HSE06 gives cotunnite-type SrH2 (Pnma) a unit cell volume (Z = 4) of 178.0 Å³.

r2SCANh gives alpha-Mg3Bi2 (P-3m1) a cell volume V (5 atoms) of 138.7 Å³ and a volume per atom of 27.74 Å³.

vdW-DF2 gives Magnéli phase tetravanadium heptoxide a unit cell volume of 235.6 Å³, a number of formula units Z of 2 and a volume per atom of 10.71 Å³.

r²SCAN predicts that orthorhombic Co8Nb3Ta (Imm2) (remark: doubtful) has a cell volume of 625.8 Å³ and a number of formula units Z of 4.

PBEsol predicts that orthorhombic MgP2 (Pna21) has a cell volume (Z = 4) of 274.6 Å³.

r2SCAN+rVV10 predicts that cubic CdCs2F6Pd (Fm-3m) has a unit cell volume (40 atoms) of 684.4 Å³.

r²SCAN predicts that tetragonal MoO8Ti2Zr (P422) has a unit cell volume of 122.3 Å³ and a number of atoms in the cell of 12.

PBEsol gives monoclinic AlGaP2 (P2/m) a cell volume of 164.9 Å³, a number of formula units Z of 2 and a volume per atom of 20.61 Å³.